Calculated properties

We ran GGA-PBEsol on a sheet of ZrNBr (+2% biaxial strain in its plane) and found that its calculated Eg (direct) is 1.870 eV.

When spinel CdAl2O4 (Fd-3m) is calculated with HSE06@PBE, the calculated Eg (direct) is 4.407 eV.